First-principles data

* KGe2Cl6 [C2/m, monoclinic]: r²SCAN+rVV10 energy above the hull (EAH) 98 meV/atom, energy of cohesion 3.12 eV atom⁻¹, density of states at the Fermi level 0.11 per eV per atom, γ_band 2.25 mJ/(mol K²), density ρ 2.58 g/cm^3
* Heusler Rh2HfAl: r²SCAN energy above the hull (EAH) 20 meV/atom, energy of cohesion 6.28 eV atom⁻¹, density of states at the Fermi level 0.71 per eV per atom, γ_band 6.72 mJ/(mol K²), density ρ 11.12 g/cm^3, formation energy with SOC -1.078 eV atom⁻¹
* AgZn2Al [Pmmm, orthorhombic]: r²SCAN energy above the hull (EAH) 38 meV/atom, energy of cohesion 2.35 eV atom⁻¹, density of states at the Fermi level 0.25 per eV per atom, γ_band 2.40 mJ/(mol K²), density ρ 7.18 g/cm^3
* VTe3 [P21/m, monoclinic]: PBEsol+DMFT linear specific heat coefficient γ 18.744 mJ/(mol K²)
* Sr2Au7Ga [P-4m2]: r²SCAN energy above the hull (EAH) 73 meV/atom, energy of cohesion 3.55 eV atom⁻¹, density of states at the Fermi level 0.38 per eV per atom, γ_band 9.1 mJ/(mol K²), density ρ 12.03 g/cm^3, formation energy with SOC -0.508 eV atom⁻¹
* La2Co2RhNi [C2/m]: PBEsol+DMFT linear specific heat coefficient γ 27.438 mJ/(mol K²)
* cesium metazirconate (Cs2ZrO3) [Cmcm, orthorhombic]: r²SCAN constant-volume heat capacity (Cv, 50 K) 52.2 J/(mol K), constant-volume heat capacity (Cv, 100 K) 82.2 J/(mol K), constant-volume heat capacity (Cv, 200 K) 112.8 J/(mol K), constant-volume heat capacity (Cv, 298 K) 128.4 J/(mol K), constant-volume heat capacity (Cv, 600 K) 143.4 J/(mol K), constant-volume heat capacity (Cv, 1000 K) 147.0 J/(mol K)
* Sr12Cu5In [Immm, orthorhombic]: r²SCAN energy above the hull (EAH) 77 meV/atom, energy of cohesion 2.45 eV atom⁻¹, density of states at the Fermi level 0.68 per eV per atom, γ_band 29.0 mJ/(mol K²), density ρ 3.77 g/cm^3
* V2GaC MAX phase, -1% equibiaxial strain in (0001): PBEsol+DMFT linear specific heat coefficient γ 6.492 mJ/(mol K²)
* NbZrV2Se8 [P2/m, monoclinic], pressurized to 1 GPa: PBEsol+DMFT linear specific heat coefficient γ 41.20 mJ/(mol K²)
* Zr5TiIr6 [C2/m, monoclinic]: r²SCAN energy above the hull (EAH) 4 meV/atom, energy of cohesion 7.30 eV atom⁻¹, density of states at the Fermi level 0.34 per eV per atom, γ_band 9.6 mJ/(mol K²), density ρ 12.93 g/cm^3, formation energy with SOC -0.970 eV atom⁻¹
* Zr4Co3Ru [Pmmm, orthorhombic]: r²SCAN energy above the hull (EAH) 8 meV/atom, energy of cohesion 5.81 eV atom⁻¹, density of states at the Fermi level 0.58 per eV per atom, γ_band 10.88 mJ/(mol K²), density ρ 7.97 g/cm^3